With PBEsol, we obtain for Er2BiTe (#166) a conventional cell volume (hexagonal axes) of 365.5 Å³ and a number of atoms in the cell of 12.

With r2SCAN, we obtain for Cs2IrCl6 (#139) a conventional cell volume of 550.3 Å³ and a number of formula units Z of 2.

With PBE, we obtain for full-Heusler Rh2ZrSn a conventional cell volume of 278.2 Å³, a number of formula units Z of 4 and a volume per atom of 17.39 Å³.

Calculations on BaSrTi2O6 (#25) with MACE-MPA-0+D3(BJ) (machine-learned potential) yield a conventional cell volume (10 atoms) of 125.2 Å³.